{"formula": "LaGeH", "sg": "Cmcm", "xc": "Boltzmann equation in r2SCAN", "remark": "without scattering by electrons; metallic, and in good metals electrons carry most of the heat; the lattice part leaves out scattering by electrons, so may be too high", "ratio of the best direction's lattice thermal conductivity to the worst's at 300 K by the Boltzmann equation in r2SCAN": 2.27, "lattice thermal conductivity in its worst direction at 300 K by the Boltzmann equation in r2SCAN [W/(m K)]": 6.97, "mean lattice thermal conductivity in r2SCAN at 300 K [W/(m K)]": 11.55}
{"formula": "Eu₂AsI", "sg": "R3̄m", "xc": "Boltzmann equation in r2SCAN", "remark": "without scattering by electrons or spins", "ratio of the best direction's lattice thermal conductivity to the worst's at 300 K by the Boltzmann equation in r2SCAN": 1.96, "lattice thermal conductivity in its worst direction at 300 K by the Boltzmann equation in r2SCAN [W/(m K)]": 1.94, "mean lattice thermal conductivity at 300 K by the Boltzmann equation in r2SCAN [W/(m K)]": 3.18}
{"formula": "SnHgCu₂Se₃S", "sg": "Cm", "xc": "Boltzmann equation in r2SCAN+rVV10", "remark": "without scattering by electrons", "ratio of the best direction's lattice thermal conductivity to the worst's at 300 K by the Boltzmann equation in r2SCAN": 1.31, "lattice thermal conductivity in its worst direction at 300 K by the Boltzmann equation in r2SCAN [W/(m K)]": 1.26, "mean lattice thermal conductivity at 300 K by the Boltzmann equation in r2SCAN [W/(m K)]": 1.49}